Task: estimate the DFT-r2SCAN result for Mg3P2O8 (Cmce, no. 64) ((001) plane strained biaxially by -1%) (remark: doubtful).
Answer: directionally averaged hole effective mass (harmonic mean) 2.530 m_e

Task: estimate the DFT-HSE06 result for NaLi5O6 (R32).
Answer: directionally averaged hole effective mass (harmonic mean) 1.974 m_e

Q: What does DFT-PBEsol give for Cd2BeSeTe2 (Imm2, no. 44)?
A: The directionally averaged hole effective mass (harmonic mean) is 0.192 m_e, the G_Hill is 18.95 GPa, the isotropic Young's modulus in the Voigt–Reuss–Hill (VRH) scheme is 50.50 GPa, the Poisson's ratio (Hill) is 0.333 and the longitudinal sound speed in the polycrystalline material is 3.656 km/s.

Task: estimate the LAK result for Ga2AlB2N5 (R3m) (at 9 GPa).
Answer: directionally averaged hole effective mass (harmonic mean) 0.754 m_e

Q: What does r2SCAN+D3(BJ)-ATM give for C5H6N2O4 (P-1, no. 2) (at 3 GPa) (remark: doubtful)?
A: The directionally averaged hole effective mass (harmonic mean) is 7.931 m_e.

Q: What does GLLB-SC give for N (nitrogen) (P6_3/mmc, no. 194) ((0001) plane strained biaxially by -1%) (remark: doubtful)?
A: The directionally averaged hole effective mass (harmonic mean) is 4.279 m_e.

Q: What does DFT-r2SCAN give for ordered AlP0.375As0.5Sb0.125 (Pm, no. 6)?
A: The directionally averaged hole effective mass (harmonic mean) is 0.319 m_e and the ω_max(Γ) of the simulation cell is 446.5 1/cm.

Task: estimate the DFT-r2SCAN result for Na4CdAs2 (R-3m, no. 166) ((0001) plane strained biaxially by +2.4%).
Answer: directionally averaged hole effective mass (harmonic mean) 0.707 m_e, E_strained − E_unstrained 4.985 meV atom⁻¹ and average in-plane stress (tensile positive) 1.130 GPa

Task: estimate the rVV10 result for Tl4H4TeSe3 (P1, no. 1) (remark: doubtful).
Answer: directionally averaged hole effective mass (harmonic mean) 2.627 m_e

Q: What does r2SCAN+D3(BJ)-ATM give for LaPtSbO6 (P312, no. 149) (remark: doubtful)?
A: The directionally averaged hole effective mass (harmonic mean) is 2.207 m_e.

Q: What does MS1 give for Li3NbO4 (lithium orthoniobate) (I-42m, no. 121) (remark: doubtful)?
A: The directionally averaged hole effective mass (harmonic mean) is 2.220 m_e.

Task: estimate the DFT-PBEsol result for Ag3LaGa2O6 (C2/m, no. 12) (remark: doubtful).
Answer: directionally averaged hole effective mass (harmonic mean) 1.567 m_e

Q: What does r2SCAN+D3(BJ) give for TiSnZrS3Se3 (R3, no. 146)?
A: The directionally averaged hole effective mass (harmonic mean) is 0.325 m_e.

Q: What does DFT-PBEsol give for ScAgS2 (P3m1, no. 156)?
A: The directionally averaged hole effective mass (harmonic mean) is 0.435 m_e, the G_Hill is 21.66 GPa, the isotropic Young's modulus in the Voigt–Reuss–Hill (VRH) scheme is 59.61 GPa, the stiffness matrix element C11 is 115.0 GPa and the stiffness matrix element C12 is 53.81 GPa.

Q: What does r2SCAN+D3(BJ) give for C6H17BiN2O5 (P-1, no. 2) (remark: doubtful)?
A: The directionally averaged hole effective mass (harmonic mean) is 7.257 m_e.

Task: estimate the N12 result for chalcopyrite zinc silicon arsenide (+1.2% strain applied along the [001] axis).
Answer: directionally averaged hole effective mass (harmonic mean) 0.171 m_e

Task: estimate the DFT (LDA) result for post-perovskite MgGeO3 (Cmcm).
Answer: directionally averaged hole effective mass (harmonic mean) 1.654 m_e

Task: estimate the DFT-r2SCAN result for ordered CuSn0.5Si0.5S2 (I-42m, no. 121).
Answer: directionally averaged hole effective mass (harmonic mean) 0.507 m_e

Task: estimate the r2SCAN+D3(BJ) result for Sc2S2Se (R-3m).
Answer: directionally averaged hole effective mass (harmonic mean) 0.940 m_e, G_Hill 22.61 GPa, isotropic Young's modulus in the Voigt–Reuss–Hill (VRH) scheme 57.19 GPa, stiffness matrix element C11 120.0 GPa and stiffness matrix element C12 32.00 GPa

Q: What does TM give for Sn2PbGeSe2Te2 (Pm, no. 6)?
A: The directionally averaged hole effective mass (harmonic mean) is 0.508 m_e.

Task: estimate the DFT (LDA) result for ordered BaAs2.25P0.75 (P1, no. 1).
Answer: directionally averaged hole effective mass (harmonic mean) 0.848 m_e

Q: What does DFT-r2SCAN give for Cs3RbNi2Bi4 (Amm2) (remark: doubtful)?
A: The directionally averaged hole effective mass (harmonic mean) is 3.152 m_e.

Q: What does TASK give for YGa3Al2N6 (C222) (remark: doubtful)?
A: The directionally averaged hole effective mass (harmonic mean) is 2.030 m_e.

Q: What does DFT-PBEsol give for MgTa2O6 (magnesium tantalate) (C2/m, no. 12) (remark: doubtful)?
A: The directionally averaged hole effective mass (harmonic mean) is 2.894 m_e.